Calculated properties

compound & symmetry & system & theory & remark & result \\
\hline
ZnGa5Al6 & C2/m & - & r2SCAN & - & states at the Fermi level per eV per atom of its element (Zn 3d) 0.016; states at the Fermi level per eV per atom of its element (Ga 4s) 0.12; states at the Fermi level per eV per atom of its element (Ga 4p) 0.23; states at the Fermi level per eV per atom of its element (Al 3p) 0.22 \\
AgBS2 & C2/c & - & r2SCAN+rVV10 & doubtful: it relaxed to a cell whose proportions differ from the given one's by over 8% & volume 18.4 Å³/atom \\
NaSbS2 & - & (001) film, about 11 Å thick & PBEsol & - & lattice constant a 5.700 Å; lattice constant b 5.700 Å; mean distance to the nearest neighbour 2.554 Å; height between the outermost atoms 8.754 Å \\
Au$_{4}$Ag$_{3}$InCo$_{2}$ & Amm2, orthorhombic & - & r2SCAN+rVV10 & not the ground state & theoretical band gap 0.00 eV \\
Al$_{11}$InO$_{17}$ & P6$_{3}$/mmc, hexagonal & - & r2SCAN & - & free path beyond which half of the heat is carried at 300 K by the Boltzmann equation in r2SCAN 17.2 nm; mean lattice thermal conductivity with one isotope of each element at 300 K by the Boltzmann equation in r2SCAN 7.00 W/(m K); share of the heat-carrying phonons' scattering that is by four-phonon collisions at 300 K by the Boltzmann equation in r2SCAN 9.0 % \\
Cu$_{3}$BS$_{4}$ & P$\bar{4}$3m, cubic & - & r2SCAN & - & volume 15.7 Å³/atom \\
Pd$_{2}$CoZr$_{6}$ & P$\bar{6}$2m, hexagonal & - & r2SCAN & - & reflectance (450 nm) 54 %; reflectance (550 nm) 61 %; reflectance (633 nm) 60 %; reflectance (650 nm) 61 % \\
zinc blende CdTe & - & vacancy-chlorine pair (V$_{\mathrm{Te}}$–Cl$_{\mathrm{Te}}$) & r2SCAN & - & metastable transition level above valence band (+3/+2) 0.73 eV \\
Pt$_{2}$Ti$_{2}$Ca & I4/mmm, tetragonal & - & r2SCAN & - & mean interband ε2 from 800 to 2500 nm 30 \\
Ga$_{3}$ZnNi$_{4}$Y$_{2}$ & P$\bar{4}$m2, tetragonal & - & r2SCAN & - & nearest neighbours (Ni–Ga) 2.37 Å; nearest neighbours (Ni–Zn) 2.43 Å; nearest neighbours (Y–Ni) 3.03 Å \\
InSr & Fdd2, orthorhombic & holes & r2SCAN+SOC & The undoped crystal's own electrons and holes change the coefficient by 10 μV/K or more up to 10²⁰ per cm³ at 300 K, up to 10²¹ at 600 K and up to 10²¹ at 900 K, and the second set's often at heavier doping and lower temperature too. Those values, of which some even have their sign reversed, hang on the overlap, and on giving electrons and holes the same relaxation time. r2SCAN can close a real gap. HSE06 gives these bands no gap & highest power factor over relaxation time (300 K) 6.1 ×10¹⁰ W/(m K² s); highest power factor over relaxation time (600 K) 8.9 ×10¹⁰ W/(m K² s); highest power factor over relaxation time (900 K) 3.6 ×10¹⁰ W/(m K² s) \\
BiSn$_{3}$Rh$_{4}$ & Pm, monoclinic & - & r2SCAN & - & mean Bader basin volume (Rh) 19.1 Å³; mean Bader basin volume (Sn) 18.5 Å³; mean Bader basin volume (Bi) 21.5 Å³ \\
MnLi$_{3}$N$_{2}$ & Ibam, orthorhombic & - & r2SCAN & - & volume 9.2 Å³/atom \\
LiNaSe & P4/nmm, tetragonal & - & PBEsol & - & elastic constant C33 55.56 GPa; elastic constant C44 20.44 GPa; Poisson's ratio (Hill average) 0.233; longitudinal speed of sound in a polycrystal 4.398 km/s; transverse speed of sound in a polycrystal 2.594 km/s; elastic Debye temperature 316.8 K \\
SnPd$_{6}$Te$_{2}$ & I4mm, tetragonal & - & r2SCAN & - & unscreened plasma energy of free electrons 3.46 eV; least unscreened plasma energy over polarisations 1.81 eV; lowest plasmon 14.36 eV; plasmonic quality −ε1/ε2 at 633 nm 0.50; sunlight absorbed by an opaque piece 37 %; daylight through a 10 nm film 26 % \\
AlPSiS & - & neutral silicon-on-aluminum antisite in a sheet, supercell of 48 atoms & HSE06 & - & theoretical widest gap near the Fermi level 2.189 eV; largest spin moment on one atom 0.034 μB \\